Simulation summary

1. Sr2Mg6Sn3 (P-62m, #189): r2SCAN formation energy relative to the convex hull 51 meV per atom, E_coh 2.53 eV/atom, total DOS at the Fermi energy 0.28 per eV per atom, bare electronic specific heat coefficient γ 7.3 mJ/(mol K²), density ρ 3.63 g/cc, formation enthalpy with spin-orbit coupling -0.385 eV/atom
2. Y4RuPd (C2/c, #15): r2SCAN formation energy relative to the convex hull 31 meV per atom, E_coh 4.95 eV/atom, total DOS at the Fermi energy 0.76 per eV per atom, bare electronic specific heat coefficient γ 10.80 mJ/(mol K²), density ρ 6.08 g/cc
3. La6MgNi2 (Immm, #71): r2SCAN formation energy relative to the convex hull 19 meV per atom, E_coh 4.01 eV/atom, total DOS at the Fermi energy 0.82 per eV per atom, bare electronic specific heat coefficient γ 17.37 mJ/(mol K²), density ρ 6.00 g/cc
4. tantalum diarsenide (TaAs2) (P-1, #2): PBEsol average linear thermal expansion coefficient at 300 K 6.642 ×10⁻⁶ K⁻¹, Grüneisen parameter at 300 K 1.323, molar heat capacity at constant pressure and 300 K 70.50 J/(mol K), entropy at 298.15 K 91.14 J/(mol K)